[r2SCAN] BaAlGeH (P3m1), at 600 K: phonon thermal conductivity = 3.9 W/mK, isotopically pure κph = 4.0 W/mK, phonon thermal conductivity κph in grains of size 100 nm = 3.0 W/mK, phonon thermal diffusivity = 2.3 mm²/s, CV = 1.72 MJ/(m³ K)
[r2SCAN+U] SrLaCrO4 (I4mm), at 600 K: lattice thermal conductivity κL in the a direction = 3.1 W/mK, lattice contribution to the b-axis thermal conductivity = 3.1 W/mK, lattice thermal conductivity κl in the c direction = 3.0 W/mK
[r2SCAN] ErZnAsO (P4/nmm), at 600 K: lattice thermal conductivity κL in the a direction = 3.5 W/mK, lattice contribution to the b-axis thermal conductivity = 3.5 W/mK, lattice thermal conductivity κl in the c direction = 1.3 W/mK
[r2SCAN] 2H delafossite AuAlO2, at 600 K: phonon thermal conductivity = 16 W/mK, isotopically pure κph = 16 W/mK, phonon thermal conductivity κph in grains of size 100 nm = 12 W/mK, phonon thermal diffusivity = 4.6 mm²/s, CV = 3.42 MJ/(m³ K), anharmonic phonon line width in % of frequency (heat-capacity-weighted average) = 2.0
[r2SCAN+rVV10] Cs2Pd3S4 (Fmmm), at 600 K: phonon thermal conductivity = 1.5 W/mK, isotopically pure κph = 1.5 W/mK, phonon thermal conductivity κph in grains of size 100 nm = 1.3 W/mK, phonon thermal diffusivity = 0.93 mm²/s, CV = 1.57 MJ/(m³ K), anharmonic phonon line width in % of frequency (heat-capacity-weighted average) = 2.9
[r2SCAN+U] CoSnO3 (R3c), at 600 K: phonon thermal conductivity = 6.4 W/mK, isotopically pure κph = 6.5 W/mK, phonon thermal conductivity κph in grains of size 100 nm = 4.4 W/mK, phonon thermal diffusivity = 1.9 mm²/s, CV = 3.42 MJ/(m³ K), anharmonic phonon line width in % of frequency (heat-capacity-weighted average) = 3.6
[r2SCAN] CaGeIrO6 (P-31c), at 600 K: phonon thermal conductivity = 4.6 W/mK, isotopically pure κph = 4.6 W/mK, phonon thermal conductivity κph in grains of size 100 nm = 3.5 W/mK, phonon thermal diffusivity = 1.5 mm²/s, CV = 3.08 MJ/(m³ K), anharmonic phonon line width in % of frequency (heat-capacity-weighted average) = 2.7
[r2SCAN] Li2CdGeS4 (Pmn21), at 300 K: phonon thermal conductivity = 5.0 W/mK, isotopically pure κph = 5.1 W/mK, phonon thermal conductivity κph in grains of size 100 nm = 2.5 W/mK, phonon thermal diffusivity = 2.9 mm²/s, CV = 1.70 MJ/(m³ K), anharmonic phonon line width in % of frequency (heat-capacity-weighted average) = 1.4
[r2SCAN] BaB2S4 (P2_1/c), at 600 K: lattice thermal conductivity κL in the a direction = 0.93 W/mK, lattice contribution to the b-axis thermal conductivity = 1.4 W/mK, lattice thermal conductivity κl in the c direction = 1.7 W/mK
[r2SCAN] Li3FeN2 (Ibam), at 300 K: phonon thermal conductivity = 13 W/mK, isotopically pure κph = 13 W/mK, phonon thermal conductivity κph in grains of size 100 nm = 9.7 W/mK, phonon thermal diffusivity = 3.9 mm²/s, CV = 3.26 MJ/(m³ K), anharmonic phonon line width in % of frequency (heat-capacity-weighted average) = 3.1
[r2SCAN] LaGeS3 (P2_1/c), at 600 K: lattice thermal conductivity κL in the a direction = 0.73 W/mK, lattice contribution to the b-axis thermal conductivity = 0.91 W/mK, lattice thermal conductivity κl in the c direction = 0.75 W/mK
[r2SCAN+rVV10] ordered GeSe0.75S0.25 (P-1), at 600 K: lattice thermal conductivity κL in the a direction = 2.4 W/mK, lattice contribution to the b-axis thermal conductivity = 2.3 W/mK, lattice thermal conductivity κl in the c direction = 1.0 W/mK